First-principles data

At the HSE06 level, Mo₄Rh₈Co₃Ru (Cm, monoclinic) shows an average volume per atom of 13.5 A^3/atom.

According to r²SCAN+U, Ba₂CeNbO₆ (I4/m, tetragonal) has an average volume per atom of 16.0 A^3/atom.

According to r²SCAN, NbFe₂B (Cmcm, orthorhombic) has an average volume per atom of 11.2 A^3/atom.

According to r²SCAN, Pd₇Bi₂Te₂ (C2/m, monoclinic) has an average volume per atom of 19.9 A^3/atom.

According to r²SCAN, YSbSe3 (Pnma) has an average volume per atom of 26.6 A^3/atom.

According to HISS, Sc₂AuIn (P4/mmm, tetragonal) has an average volume per atom of 21.0 A^3/atom.

According to r²SCAN, V4CrMn3 (P4/mmm) has an average volume per atom of 11.8 A^3/atom.

At the r²SCAN+U level, RbPb₂PuCl₈ (P-1, triclinic) shows an average volume per atom of 33.6 A^3/atom.